Formula & Symmetry & Functional & Remark & Result \\
\hline
UAsTe & I4/mmm & r²SCAN & - & cell volume 312.5 Å³; number of formula units Z 4 \\
MgCd₂ZnTe₄ & Cm & DFT-LDA & - & cell volume (16 atoms) 508.8 Å³ \\
ZrTi₂AgN & P4/mmm & r²SCAN & - & cell volume 76.77 Å³; number of atoms in the cell 5 \\
RhCu₃ & Cmme & GGA-PBEsol & - & cell volume 195.6 Å³; number of atoms in the cell 16 \\
YHf₃Rh₄ & R-3m & r²SCAN & - & cell volume (hexagonal axes, 24 atoms) 445.2 Å³ \\
KYS2 & R-3m & GGA-PBEsol & - & cell volume (hexagonal axes) 300.2 Å³; number of atoms in the cell 12 \\
AgAu₂Ga & F-43m & RPBE & - & cell volume 298.3 Å³; number of formula units Z 4; volume per atom 18.65 Å³ \\
SnSbSe₃ & R3m & r2SCAN+rVV10 & - & cell volume (hexagonal axes, Z = 3) 395.7 Å³; volume per atom 26.38 Å³ \\
AuCu3-type PrSn₃ & - & r²SCAN & - & cell volume 109.2 Å³; number of atoms in the cell 4 \\
PaWBeB & P2₁2₁2₁ & r²SCAN & - & cell volume 223.8 Å³; number of formula units Z 4 \\
anatase-type zirconia & - & r²SCAN & - & cell volume 172.3 Å³; number of formula units Z 4 \\
tetragonal chromium monoboride & I4₁/amd & GGA-PBEsol & - & cell volume (Z = 8) 130.0 Å³ \\
AgInTe2 & I-42d & PBEsol+D3 & - & cell volume 507.7 Å³; number of atoms in the cell 16; volume per atom 31.73 Å³ \\
NaLi5Sn2 & I-42d & r²SCAN & - & cell volume 632.3 Å³; number of atoms in the cell 32 \\
Cs₂PdIrO₄ & C2/m & r²SCAN & - & cell volume (16 atoms) 366.4 Å³; volume per atom 22.90 Å³ \\
Pb₃Ta₂O₈ & R-3m & MACE-MPA-0 (machine-learned potential) & - & cell volume (hexagonal axes, 39 atoms) 655.5 Å³ \\
NbSSe & R3m & rVV10 & - & cell volume (hexagonal axes) 193.4 Å³; number of atoms in the cell 9 \\
NbPt₃S₄Se₄ & P-6m2 & rev-vdW-DF2 & - & cell volume (Z = 1) 238.9 Å³ \\
Au₃Br₂I & I4/mmm & MACE-MPA-0 (machine-learned potential) & doubtful: it relaxed to a cell whose proportions differ from the given one's by over 8% & cell volume (12 atoms) 323.7 Å³ \\
Zr6SiP2 & P-62m & HSE & - & cell volume (9 atoms) 169.5 Å³; volume per atom 18.83 Å³ \\
YCu₆O₈Cl & Fm-3m & r²SCAN & - & cell volume (Z = 4) 772.5 Å³ \\
CaNiO₂ & Cmcm & GGA-PBEsol & - & cell volume 190.8 Å³; number of atoms in the cell 16; volume per atom 11.92 Å³ \\
Fe₃Pd₄ & R3 & r²SCAN & - & cell volume (hexagonal axes, Z = 3) 293.7 Å³ \\
Ti₂IrAl & P4/mmm & MACE-MPA-0 (machine-learned potential) & doubtful: it relaxed to a cell whose proportions differ from the given one's by over 8% & cell volume 61.56 Å³; number of atoms in the cell 4 \\